Simulation summary

When Ca8GaAl2 [C2/m] is calculated with r2SCAN meta-GGA, the second-order elastic constant C46 is 0.2 GPa.
When SRO214 (Sr2RuO4) [I4_1/acd, no. 142] is calculated with r2SCAN meta-GGA, the second-order elastic constant C11 is 222 GPa, the second-order elastic constant C12 is 107 GPa, the second-order elastic constant C13 is 109 GPa, the second-order elastic constant C33 is 212 GPa, the second-order elastic constant C44 is 56.2 GPa and the second-order elastic constant C66 is 115 GPa.
We ran r2SCAN meta-GGA on K2ZnP2O7 [P42/mnm] and found that its second-order elastic constant C11 is 104 GPa, its second-order elastic constant C12 is 45.5 GPa, its second-order elastic constant C13 is 25.4 GPa, its second-order elastic constant C33 is 78.9 GPa, its second-order elastic constant C44 is 22.8 GPa and its second-order elastic constant C66 is 37.1 GPa.
When BaMn(SeO4)2 [R-3, no. 148] is calculated with r²SCAN+U, the second-order elastic constant C11 is 101 GPa, the second-order elastic constant C12 is 36.8 GPa, the second-order elastic constant C13 is 35.8 GPa, the second-order elastic constant C33 is 59.2 GPa, the second-order elastic constant C44 is 34.2 GPa and the second-order elastic constant C14 is 12.9 GPa.
We ran r²SCAN+rVV10 on C24H18CuN2O8 [P-1, no. 2] and found that its second-order elastic constant C45 is 2.5 GPa, its second-order elastic constant C46 is -1.2 GPa and its second-order elastic constant C56 is -0.1 GPa.
We ran r²SCAN+rVV10 on Cd2Sn2SbP3 [C2, no. 5] and found that its second-order elastic constant C44 is 36.1 GPa, its second-order elastic constant C55 is 24.6 GPa, its second-order elastic constant C66 is 37.5 GPa, its second-order elastic constant C15 is -10.9 GPa, its second-order elastic constant C25 is 0.5 GPa and its second-order elastic constant C35 is 8.5 GPa.
We ran r²SCAN+rVV10 on Rb3BaCe2S6 [C2/m, no. 12] and found that its second-order elastic constant C44 is 21.8 GPa, its second-order elastic constant C55 is 21.7 GPa, its second-order elastic constant C66 is 25.3 GPa, its second-order elastic constant C15 is -7.8 GPa, its second-order elastic constant C25 is 8.7 GPa and its second-order elastic constant C35 is 0.5 GPa.
We ran r²SCAN+U on Ba3Fe2RuO9 [P-3m1] and found that its second-order elastic constant C11 is 259 GPa, its second-order elastic constant C12 is 97.1 GPa, its second-order elastic constant C13 is 74.4 GPa, its second-order elastic constant C33 is 271 GPa, its second-order elastic constant C44 is 58.8 GPa and its second-order elastic constant C14 is 27.0 GPa.
When BaCaAg2Zn2 [P-3m1] is calculated with r2SCAN meta-GGA, the second-order elastic constant C11 is 66.6 GPa, the second-order elastic constant C12 is 41.6 GPa, the second-order elastic constant C13 is 32.3 GPa, the second-order elastic constant C33 is 41.2 GPa, the second-order elastic constant C44 is 9.8 GPa and the second-order elastic constant C14 is 0.2 GPa.
When C9H9N3O2 [P-1] is calculated with r²SCAN+rVV10, the second-order elastic constant C11 is 28.1 GPa, the second-order elastic constant C12 is 5.9 GPa, the second-order elastic constant C13 is 10.1 GPa, the second-order elastic constant C22 is 21.1 GPa, the second-order elastic constant C23 is 5.1 GPa and the second-order elastic constant C33 is 54.4 GPa.
We ran r2SCAN meta-GGA on La2CoGeN [P2_1/m, no. 11] and found that its second-order elastic constant C11 is 117 GPa, its second-order elastic constant C12 is 55.8 GPa, its second-order elastic constant C13 is 49.7 GPa, its second-order elastic constant C22 is 134 GPa, its second-order elastic constant C23 is 60.8 GPa and its second-order elastic constant C33 is 134 GPa.
When Sr2Zn(OH)6 [P21/c] is calculated with r2SCAN meta-GGA, the second-order elastic constant C11 is 88.6 GPa, the second-order elastic constant C12 is 45.8 GPa, the second-order elastic constant C13 is 40.2 GPa, the second-order elastic constant C22 is 107 GPa, the second-order elastic constant C23 is 44.2 GPa and the second-order elastic constant C33 is 97.1 GPa.
When triplite lithium copper fluorosulfate is calculated with r2SCAN meta-GGA, the second-order elastic constant C46 is -9.0 GPa.
We ran r2SCAN meta-GGA on SrCa2Pt9 [R-3m, no. 166] and found that its second-order elastic constant C11 is 254 GPa, its second-order elastic constant C12 is 114 GPa, its second-order elastic constant C13 is 107 GPa, its second-order elastic constant C33 is 289 GPa, its second-order elastic constant C44 is 59.1 GPa and its second-order elastic constant C14 is 16.2 GPa.
When Ta3Mn2 [P4/mmm, no. 123] is calculated with r2SCAN meta-GGA, the second-order elastic constant C11 is 451 GPa, the second-order elastic constant C12 is 126 GPa, the second-order elastic constant C13 is 156 GPa, the second-order elastic constant C33 is 393 GPa, the second-order elastic constant C44 is 101 GPa and the second-order elastic constant C66 is 86.2 GPa.
We ran r2SCAN meta-GGA on Ba5Bi2O10 [Cc, no. 9] and found that its second-order elastic constant C11 is 80.2 GPa, its second-order elastic constant C12 is 32.8 GPa, its second-order elastic constant C13 is 38.8 GPa, its second-order elastic constant C22 is 86.6 GPa, its second-order elastic constant C23 is 40.4 GPa and its second-order elastic constant C33 is 161 GPa.